DFT results

1. Ti₄TaBi (P1̄): r2SCAN enthalpy of formation -0.05 eV/atom
2. Rh₃AsP (I2₁2₁2₁): WC (remark: doubtful: it includes the strain energy of another functional's geometry) enthalpy of formation -0.55 eV/atom
3. Rb₂NiBr₂Cl₄ (I4/mmm): r2SCAN+U+rVV10 enthalpy of formation -1.24 eV/atom
4. WB₆O₁₂ (R3̄): r2SCAN enthalpy of formation -2.44 eV/atom
5. ScGa(BO3)2 (R-3): r2SCAN enthalpy of formation -2.81 eV/atom
6. C₁₆H₁₇AlBrNS (P1̄): r2SCAN+rVV10 enthalpy of formation -0.04 eV/atom
7. MgHg2Se3 (Imm2): r2SCAN+rVV10 enthalpy of formation -0.62 eV/atom
8. Cd2Si3GeO10 (P-1): r2SCAN enthalpy of formation -2.35 eV/atom
9. ordered Mg₀.₄Zn₀.₆S₀.₆Te₀.₄ (R3m): PET-OMAD-S (machine-learned potential) enthalpy of formation -0.77 eV/atom
10. Ti₆AlSn (P3̄m1), m/n superlattice, m = 2, n = 2: HSE06 enthalpy of formation -0.31 eV/atom
11. Y6InAl2 (Immm): r2SCAN enthalpy of formation -0.39 eV/atom
12. GaAlPSb (Cm): mBEEF (remark: doubtful: it includes the strain energy of another functional's geometry) enthalpy of formation -0.35 eV/atom